DFT results

| Crystal | Symmetry | Method | Cell volume V [Å³] | Number of formula units Z |
|---|---|---|---|---|
| ClF5NRe | P2_1/m | r2SCAN+rVV10 | 245.0 | 2 |